Q: What does AM05 give for NiPtIr2Si4 in Pm?
A: The unit cell volume is 109.9 Å³ and the number of atoms in the cell is 8.

Task: estimate the GFN1-xTB (tight binding) result for Ga4PAs2Sb in I-4.
Answer: unit cell volume 395.9 Å³ and number of formula units Z 2

Q: What does r2SCAN+rVV10 give for YNaCs2H6 in Fm-3m?
A: The unit cell volume (Z = 4) is 770.4 Å³.

Q: What does r2SCAN give for AuNaK2F6 in Fm-3m?
A: The unit cell volume (40 atoms) is 630.2 Å³.

Task: estimate the PET-MAD-S 1.6 (machine-learned potential) result for GaIn2P2As in P-3m1.
Answer: unit cell volume 120.5 Å³, number of atoms in the cell 6 and volume per atom 20.09 Å³

Q: What does PBEsol give for Al3Zn3Hf in R-3m?
A: The unit cell volume (hexagonal axes) is 370.6 Å³ and the number of atoms in the cell is 21.

Q: What does r2SCAN give for P2O5 in I-4?
A: The unit cell volume (56 atoms) is 752.6 Å³ and the volume per atom is 13.44 Å³.

Task: estimate the PET-OMat-S (machine-learned potential) result for AgCd in R-3m.
Answer: unit cell volume (hexagonal axes, Z = 3) 117.9 Å³ and volume per atom 19.66 Å³

Task: estimate the r2SCAN+rVV10 result for NaSbTe2 in R-3m.
Answer: unit cell volume (hexagonal axes) 372.0 Å³ and number of formula units Z 3

Q: What does PBE give for Al2CuIr in P4/mmm?
A: The unit cell volume is 54.09 Å³, the number of formula units Z is 1 and the volume per atom is 13.52 Å³.

Task: estimate the r2SCAN+rVV10 result for InHgNa2 in F-43m.
Answer: unit cell volume (16 atoms) 370.7 Å³

Task: estimate the PBEsol result for Ni3Sr2 in Immm.
Answer: unit cell volume 194.7 Å³ and number of formula units Z 2

Q: What does PET-MAD-S 1.6 (machine-learned potential) give for Li2La2Mg2Si3Ge in C2?
A: The unit cell volume is 419.6 Å³, the number of atoms in the cell is 20 and the volume per atom is 20.98 Å³.

Q: What does HSE06 give for FeInF6 in P-1?
A: The unit cell volume is 119.7 Å³ and the number of formula units Z is 1.

Task: estimate the LDA result for CdO in Cmc21.
Answer: unit cell volume (Z = 4) 125.0 Å³ and volume per atom 15.62 Å³

Task: estimate the r2SCAN result for Ni3Pd4Zn in P4/mmm.
Answer: unit cell volume 105.4 Å³ and number of atoms in the cell 8

Q: What does rVV10 give for Mo3WSSe7 in P3m1?
A: The unit cell volume is 251.7 Å³, the number of formula units Z is 1 and the volume per atom is 20.98 Å³.

Q: What does r2SCAN give for Mo2TiGe6 in C222?
A: The unit cell volume is 274.7 Å³ and the number of atoms in the cell is 18.

Task: estimate the PBEsol+D3(BJ) result for InCsF3 in Fm-3m.
Answer: unit cell volume 793.0 Å³ and number of formula units Z 8

Task: estimate the SCAN+rVV10 result for RbVI3 in P63/mmc (remark: not the ground state).
Answer: unit cell volume (10 atoms) 379.0 Å³

Q: What does r2SCAN give for MgCaS2 in Pmma?
A: The unit cell volume is 325.0 Å³ and the number of formula units Z is 4.

Q: What does PET-OMat-S (machine-learned potential) give for PtKCsTe2 in Imm2?
A: The unit cell volume (10 atoms) is 370.9 Å³.

Q: What does LDA give for ZrHfSe2Te2 in Pm?
A: The unit cell volume is 153.0 Å³, the number of formula units Z is 1 and the volume per atom is 25.50 Å³.

Q: What does PBE give for ZnMgSr in Pnma?
A: The unit cell volume (Z = 4) is 337.4 Å³.